First-principles data

PBE against the same mixture run on HfCo3B2 (space group P6/mmm), compare: mixture finished: PBE decomposition energy E_d (compound minus competing-phase mixture) = -74 meV atom⁻¹